Calculated properties

Q: What does r2SCAN+D3 give for Ag1 H2 La2 (I4/mmm, No. 139)?
A: The unit cell volume is 199.3 Å³, the number of atoms in the cell is 10 and the volume per atom is 19.93 Å³.